Be2Cu4SiGeSe8 in Imm2 | optPBE-vdW | unit-cell volume: 674.0 Å³ | number of atoms in the cell: 32 | volume per atom: 21.06 Å³
LiGa3As2Te2 in P-4m2 | r2SCAN meta-GGA | unit-cell volume: 207.8 Å³ | number of formula units Z: 1
ZrSi in Cmmm | DFT-LDA | unit-cell volume: 68.50 Å³ | number of atoms in the cell: 4 | volume per atom: 17.12 Å³
iron germanide (Fe3Ge) in No. 223 | PET-OMat-S (machine-learned potential) | unit-cell volume: 96.30 Å³ | number of atoms in the cell: 8
WSSe in P-6m2 | GFN1-xTB (tight binding) | unit-cell volume: 214.0 Å³ | number of atoms in the cell: 12 | volume per atom: 17.83 Å³
Cs2LiYCl6 in I4/mmm | DFT (PBEsol) | unit-cell volume: 555.9 Å³ | number of atoms in the cell: 20 | volume per atom: 27.79 Å³
Cd2HgSTe2 in No. 44 | DFT (PBEsol) | unit-cell volume: 371.2 Å³ | number of formula units Z: 2
PbHg2SnS4 in Pmmm | r2SCAN meta-GGA | unit-cell volume: 185.0 Å³ | number of atoms in the cell: 8 | volume per atom: 23.12 Å³
Te3CrO12 in No. 25 | DFT (PBE) (remark: doubtful) | unit-cell volume: 219.6 Å³ | number of atoms in the cell: 16
HgCdTe2 in R3m | DFT (PBEsol) | unit-cell volume (hexagonal axes, 12 atoms): 411.9 Å³
Ca2SnSiAs4 in No. 82 | r²SCAN+rVV10 | unit-cell volume: 418.2 Å³ | number of formula units Z: 2 | volume per atom: 26.14 Å³
PbSi5C6 in No. 156 | GFN1-xTB (tight binding) | unit-cell volume: 145.8 Å³ | number of formula units Z: 1 | volume per atom: 12.15 Å³